First-principles data

r2SCAN+rVV10 run on ZrTe2 (0001) deposited on Tl2BeF4 (100) finished: shortest distance across = 3.33 Å, interface dipole = -0.106 eV
r2SCAN+rVV10 run on TiGe2 (010) deposited on AlPO4 (0001) finished: shortest distance across = 1.95 Å, interface dipole = -1.94 eV
r2SCAN+rVV10 run on Tc (10-10) deposited on CoAsS (010) finished: shortest distance across = 2.34 Å, interface dipole = -0.42 eV
r2SCAN+rVV10 run on NiS (10-11) deposited on CoSi2 (111) finished: shortest distance across = 2.20 Å
r2SCAN+rVV10 run on MoC (10-10) deposited on Y3Al5O12 (110) finished: shortest distance across = 1.30 Å
r2SCAN+rVV10 run on Sr (10-11) deposited on FeSe2 (101) finished: shortest distance across = 2.84 Å, interface dipole = -2.15 eV
r2SCAN+rVV10 run on Fe2B (001) deposited on RbI (100) finished: shortest distance across = 3.95 Å, interface dipole = 0.70 eV
r2SCAN+rVV10 run on P63/mmc TaS2(0001) on C2/m Zn2V2O7(110) finished: shortest distance across = 2.98 Å, interface dipole = -0.131 eV
r2SCAN+rVV10 run on Fm-3m HoTe(100) on Pnma Sb2Se3(100) finished: shortest distance across = 2.69 Å, interface dipole = -0.780 eV
r2SCAN+rVV10 run on Cr (110) deposited on AlInP2 (100) [zincblende (110)] finished: shortest distance across = 2.38 Å, interface dipole = 0.77 eV
r2SCAN+rVV10 run on Cmcm Zr3AlN(001) on Imma Zn2SnO4(010) [spinel (110)] finished: shortest distance across = 2.00 Å, interface dipole = -0.628 eV
r2SCAN+rVV10 run on Sr2Nb5O9 (001) deposited on cubic ZnS (110) finished: shortest distance across = 1.96 Å, interface dipole = -1.79 eV